1. zinc-blende GaAs (F-43m), S on As's site next to S on As's site: HSE06 hybrid DFT (remark: shallow levels aren't counted) highest stable charge 2 e
2. beta-Ga2O3 (C2/m), Si on Ga's site next to interstitial H: HSE06 hybrid DFT (remark: shallow levels aren't counted) highest stable charge 2 e, lowest stable charge 0 e
3. silicon, C–S complex (Cᵢ–S_Si): HSE06 hybrid DFT (remark: S_Si–C_i can rearrange into a lower defect; shallow levels aren't counted) highest stable charge 1 e
4. alpha-quartz SiO2 (P3221), F on O's site next to interstitial H: HSE06 hybrid DFT (remark: shallow levels aren't counted) highest stable charge 2 e, lowest stable charge -2 e
5. m-zirconia, Ga–Ca complex (Ga_Zr–Ca_Zr): HSE06 hybrid DFT (remark: the host may rearrange around Ca_Zr–Ga_Zr(+1); a lower state of Ca_Zr–Ga_Zr(+1) may be missing; a level of Ca_Zr–Ga_Zr may be missing; shallow levels aren't counted) highest stable charge 1 e
6. h-BN (P63/mmc), B on N's site next to N on B's site: HSE06 hybrid DFT (remark: shallow levels aren't counted) highest stable charge 1 e, lowest stable charge -2 e